Calculated properties

r²SCAN + spin-orbit coupling run on Sr₂ZnBiP (space group P2₁/m), mobile holes (h⁺) (remark: The undoped crystal's own electrons and holes change the coefficient by 10 μV/K or more up to 10¹⁸ per cm³ at 600 K and up to 10¹⁹ at 900 K, and the second set's often at heavier doping and lower temperature too. Those values hang on the gap, and on giving electrons and holes the same relaxation time. r2SCAN usually makes a gap too narrow) finished: S (900 K, doping 1e+18 cm⁻³) = 181 uV/K, S (900 K, doping 1e+19 cm⁻³) = 241 uV/K, S (900 K, doping 1e+20 cm⁻³) = 131 uV/K
r²SCAN run on LaCuAsF (space group P4/nmm) finished: D(E_F) = 0.035 per eV per atom
r²SCAN+rVV10 run on MAX-phase Zr₂InN (0001) on Fe2P-type Pd₂Si (0001) finished: ideal work of separation = 4.55 J m⁻², shortest interatomic distance across the interface = 2.74 Å, contact potential difference Φ(Zr₂InN) − Φ(Pd₂Si) = 0.01 eV
r²SCAN+rVV10 shifted to the HSE06 gap run on UIBr₃ (space group C2/m) finished: n at 589 nm along the indicatrix axis 43° from the crystallographic c axis = 2.03, real part of the refractive index for E ∥ b at 589 nm = 2.08, refractive index at 589 nm for light polarized at 37° to a = 2.23
r²SCAN+rVV10 run on cubic SrF₂ (111) on cubic HfO₂ (111) finished: ideal work of separation = 0.80 J m⁻², shortest interatomic distance across the interface = 2.07 Å, interface dipole = -1.03 eV
r²SCAN run on YMg₃Rh₈ (space group R3m) finished: D(E_F) = 0.77 per eV per atom
r²SCAN with HSE06 band edges run on SrCaNF (space group R3m), N vacancy, in the growth that favours it most (remark: further charges may be stable) finished: formation energy at the VBM for charge state +3 = -2.40 eV, formation energy at the VBM for charge state +2 = -2.05 eV, formation energy at the VBM for charge state +1 = -0.52 eV, formation energy at the VBM for charge state 0 = 2.32 eV
r²SCAN run on Sc₃Cu₂Ga (space group P4/mmm) finished: Sc 3d electron count per atom (filled states) = 1.9, band center ε_3d − E_F of occupied Sc states = -1.92 eV, Cu 3d electron count per atom (filled states) = 9.7, band center ε_3d − E_F of occupied Cu states = -3.37 eV, Ga 4s electron count per atom (filled states) = 1.2, band center ε_4s − E_F of occupied Ga states = -6.59 eV